Calculated properties

tetragonal potassium mercury tin telluride K2HgSnTe4 (space group I-42m, #121) by r2SCAN => unit cell volume 562.6 Å³, number of formula units Z 2